First-principles data

HSE06 + spin-orbit coupling run on indium monoxide (I4/mmm), holes finished: Seebeck coefficient at 600 K (doping 1e+18 per cm³) = 613 μV/K, Seebeck coefficient at 600 K (doping 1e+19 per cm³) = 415 μV/K, Seebeck coefficient at 600 K (doping 1e+20 per cm³) = 222 μV/K, Seebeck coefficient at 600 K (doping 1e+21 per cm³) = 68 μV/K
HSE06 + spin-orbit coupling run on Ag2TeS (Cmc21), electrons finished: Seebeck coefficient at 600 K (doping 1e+18 per cm³) = -47 μV/K, Seebeck coefficient at 600 K (doping 1e+19 per cm³) = -54 μV/K, Seebeck coefficient at 600 K (doping 1e+20 per cm³) = -92 μV/K, Seebeck coefficient at 600 K (doping 1e+21 per cm³) = -45 μV/K
HSE06 + spin-orbit coupling run on SrBi2B4O10 (P-1), holes finished: Seebeck coefficient at 600 K (doping 1e+18 per cm³) = 737 μV/K, Seebeck coefficient at 600 K (doping 1e+19 per cm³) = 538 μV/K, Seebeck coefficient at 600 K (doping 1e+20 per cm³) = 339 μV/K, Seebeck coefficient at 600 K (doping 1e+21 per cm³) = 133 μV/K
HSE06 + spin-orbit coupling run on PbGaO(BO3) (Pnma), electrons finished: Seebeck coefficient at 600 K (doping 1e+18 per cm³) = -700 μV/K, Seebeck coefficient at 600 K (doping 1e+19 per cm³) = -502 μV/K, Seebeck coefficient at 600 K (doping 1e+20 per cm³) = -305 μV/K, Seebeck coefficient at 600 K (doping 1e+21 per cm³) = -119 μV/K
r2SCAN + spin-orbit coupling run on Ba2AuInO4 (P4/mmm), holes finished: Seebeck coefficient at 600 K (doping 1e+18 per cm³) = 805 μV/K, Seebeck coefficient at 600 K (doping 1e+19 per cm³) = 607 μV/K, Seebeck coefficient at 600 K (doping 1e+20 per cm³) = 409 μV/K, Seebeck coefficient at 600 K (doping 1e+21 per cm³) = 219 μV/K
r2SCAN + spin-orbit coupling run on WC-type niobium nitride (P-6m2), holes (remark: The undoped crystal's own electrons and holes change the coefficient by 10 μV/K or more up to 10²⁰ per cm³ at 300 K, up to 10²¹ at 600 K and up to 10²¹ at 900 K, and the second set's often at heavier doping and lower temperature too. Those values hang on the overlap, and on giving electrons and holes the same relaxation time. r2SCAN can close a real gap. HSE06 gives these bands no gap) finished: Seebeck coefficient at 600 K (doping 1e+18 per cm³) = 49 μV/K, Seebeck coefficient at 600 K (doping 1e+19 per cm³) = 50 μV/K, Seebeck coefficient at 600 K (doping 1e+20 per cm³) = 54 μV/K, Seebeck coefficient at 600 K (doping 1e+21 per cm³) = 72 μV/K
r2SCAN + spin-orbit coupling run on Ca4MgSi2N6 (Fddd), electrons finished: Seebeck coefficient at 600 K (doping 1e+18 per cm³) = -624 μV/K, Seebeck coefficient at 600 K (doping 1e+19 per cm³) = -428 μV/K, Seebeck coefficient at 600 K (doping 1e+20 per cm³) = -246 μV/K, Seebeck coefficient at 600 K (doping 1e+21 per cm³) = -95 μV/K
r2SCAN + spin-orbit coupling run on AlV3O9 (C2/c), holes (remark: The holes are so heavy that they may hop rather than move in bands, which the calculation assumes) finished: Seebeck coefficient at 600 K (doping 1e+18 per cm³) = 789 μV/K, Seebeck coefficient at 600 K (doping 1e+19 per cm³) = 590 μV/K, Seebeck coefficient at 600 K (doping 1e+20 per cm³) = 391 μV/K, Seebeck coefficient at 600 K (doping 1e+21 per cm³) = 190 μV/K